DFT results

At the r2SCAN level, MgZnMo2N4 (P-3m1) shows a volume of 10 Å³/atom.